- C₁₆H₁₂MnN₂O₄ in P1̄: r2SCAN+rVV10 shifted to the HSE06 gap 589 nm refractive index along an indicatrix axis inclined at 43° to b 1.62, refractive index at 589 nm in a direction 25° from the a axis 1.91, n(589 nm) at 16° from c 2.20
- ZrUBaO₆ in P3̄1c: r2SCAN shifted to the HSE06 gap ordinary refractive index at 589 nm 2.02, refractive index along the c axis at 589 nm 1.86
- ThTl₂I₄Br₂ in C2/m: r2SCAN+rVV10 shifted to the HSE06 gap refractive index at 589 nm in a direction 22° from the a axis 2.21, b-axis refractive index at 589 nm 2.26, n(589 nm) at 14° from c 2.29
- CdPb₂O₂Cl₂ in C2/m: r2SCAN+rVV10 shifted to the HSE06 gap index of refraction for 589 nm light polarized perpendicular to the bc-plane 2.19, refractive index along the c axis at 589 nm 2.19, b-axis refractive index at 589 nm 2.24
- ULa₂Na₃S₆ in C2/m: r2SCAN shifted to the HSE06 gap refractive index at 589 nm in a direction 47° from the a axis 1.78, 589 nm refractive index along an indicatrix axis inclined at 22° to b 2.14, n(589 nm) at 41° from c 2.22
- CuHfF6 in C2/m: r2SCAN shifted to the HSE06 gap n(589 nm) at 63° from c 1.42, 589 nm refractive index along an indicatrix axis inclined at 3° to b 1.43, refractive index at 589 nm in a direction 21° from the a axis 1.43
- InMnCa₂O₅ in P2₁: r2SCAN+U shifted to the HSE06 gap refractive index at 589 nm in a direction 8° from the a axis 2.00, b-axis refractive index at 589 nm 2.03, refractive index n for 589 nm light polarised almost normal to the a–b plane 2.11
- Bi₂HgK₂Rb₂ in R3̄m: r2SCAN+rVV10 shifted to the HSE06 gap ordinary refractive index at 589 nm 2.56, refractive index along the c axis at 589 nm 5.83
- MnK₆Se₄ in P6₃mc: r2SCAN+rVV10 shifted to the HSE06 gap ordinary refractive index at 589 nm 2.05, refractive index along the c axis at 589 nm 2.03
- CsSiB₃O₇ in Pna2₁: r2SCAN shifted to the HSE06 gap index of refraction for a-polarized light (589 nm) 1.54, b-axis refractive index at 589 nm 1.57, refractive index along the c axis at 589 nm 1.57
- PuSmN₂Br in P2₁/m: r2SCAN shifted to the HSE06 gap b-axis refractive index at 589 nm 2.89, refractive index at 589 nm in a direction 32° from the a axis 2.37, n(589 nm) at 13° from c 2.63
- BiYLi₂S₄ in P2/m: r2SCAN shifted to the HSE06 gap refractive index at 589 nm for light polarized almost perpendicular to the bc plane 2.77, b-axis refractive index at 589 nm 2.93, n(589 nm) at 10° from c 2.93
- TaKSiS₅ in P1̄: r2SCAN shifted to the HSE06 gap refractive index at 589 nm in a direction 14° from the a axis 2.41, 589 nm refractive index along an indicatrix axis inclined at 22° to b 2.52, n(589 nm) at 42° from c 2.73
- PbHS in P21/c: r2SCAN+rVV10 shifted to the HSE06 gap index of refraction for 589 nm light polarized perpendicular to the bc-plane 2.54, refractive index along the c axis at 589 nm 3.48, b-axis refractive index at 589 nm 3.49
- C₁₆H₈N₂ in P1̄: r2SCAN+rVV10 shifted to the HSE06 gap refractive index at 589 nm in a direction 37° from the a axis 1.64, n(589 nm) at 34° from c 2.66, 589 nm refractive index along an indicatrix axis inclined at 33° to b 3.98
- LiFrF₂ in C2/c: r2SCAN shifted to the HSE06 gap n(589 nm) at 5° from c 1.54, refractive index at 589 nm for light polarized almost perpendicular to the bc plane 1.55, b-axis refractive index at 589 nm 1.56
- AmCm₃V₄O₁₆ in C222: r2SCAN shifted to the HSE06 gap index of refraction for a-polarized light (589 nm) 2.16, b-axis refractive index at 589 nm 2.02, refractive index along the c axis at 589 nm 2.01
- NpIn₂LiCl₆ in C2/m: r2SCAN+rVV10 shifted to the HSE06 gap b-axis refractive index at 589 nm 1.99, refractive index at 589 nm in a direction 12° from the a axis 1.99, n(589 nm) at 47° from c 2.04
- PaIn₂NaSe₄ in P2/m: r2SCAN+rVV10 shifted to the HSE06 gap refractive index at 589 nm for light polarized almost perpendicular to the bc plane 3.12, b-axis refractive index at 589 nm 3.49, n(589 nm) at 3° from c 4.03
- Pt₂SeS₃ in C2/m: r2SCAN+rVV10 shifted to the HSE06 gap index of refraction for 589 nm light polarized perpendicular to the bc-plane 3.94, refractive index along the c axis at 589 nm 4.84, b-axis refractive index at 589 nm 4.90
- C₁₃H₁₇NOS in P1̄: r2SCAN+rVV10 shifted to the HSE06 gap 589 nm refractive index along an indicatrix axis inclined at 33° to b 1.72, n(589 nm) at 45° from c 1.77, refractive index at 589 nm in a direction 35° from the a axis 1.88
- Bi₄Te₃S₃ in R3m: r2SCAN+rVV10 shifted to the HSE06 gap ordinary refractive index at 589 nm 6.06, refractive index along the c axis at 589 nm 5.09
- WTe2 in P-6m2: r2SCAN shifted to the HSE06 gap with spin–orbit coupling ordinary refractive index at 589 nm 4.46, refractive index along the c axis at 589 nm 3.30
- HfCaRb₂Te₄ in P2/m: r2SCAN+rVV10 shifted to the HSE06 gap n(589 nm) at 34° from c 2.83, b-axis refractive index at 589 nm 3.08, refractive index at 589 nm in a direction 17° from the a axis 3.35
- Mo₂AmTlO₈ in P4/nnc: r2SCAN shifted to the HSE06 gap ordinary refractive index at 589 nm 2.04, refractive index along the c axis at 589 nm 2.08
- PdO2 in Pnnm: r2SCAN shifted to the HSE06 gap index of refraction for a-polarized light (589 nm) 7.27, b-axis refractive index at 589 nm 8.09, refractive index along the c axis at 589 nm 8.18
- Ag₂CeRb₂Te₄ in C2/m: r2SCAN+rVV10 shifted to the HSE06 gap refractive index at 589 nm in a direction 10° from the a axis 2.73, b-axis refractive index at 589 nm 3.02, refractive index n for 589 nm light polarised almost normal to the a–b plane 2.88
- Ce₃Si₆N₁₁ in P4bm: r2SCAN shifted to the HSE06 gap ordinary refractive index at 589 nm 2.12, refractive index along the c axis at 589 nm 2.04
- Ba5IrBr5 in C2/m: r2SCAN+rVV10 shifted to the HSE06 gap 589 nm refractive index along an indicatrix axis inclined at 6° to b 2.20, refractive index at 589 nm in a direction 8° from the a axis 2.34, refractive index n for 589 nm light polarised almost normal to the a–b plane 2.38
- Mn₂MgS₄ in Imma: r2SCAN shifted to the HSE06 gap index of refraction for a-polarized light (589 nm) 4.30, b-axis refractive index at 589 nm 3.23, refractive index along the c axis at 589 nm 3.30
- C₈H₉BO₅ in P1̄: r2SCAN+rVV10 shifted to the HSE06 gap refractive index at 589 nm in a direction 48° from the a axis 1.51, 589 nm refractive index along an indicatrix axis inclined at 36° to b 1.86, n(589 nm) at 31° from c 1.95
- Bi₂SiO₅ in Cmc2₁: r2SCAN shifted to the HSE06 gap with spin–orbit coupling index of refraction for a-polarized light (589 nm) 2.16, b-axis refractive index at 589 nm 2.24, refractive index along the c axis at 589 nm 2.26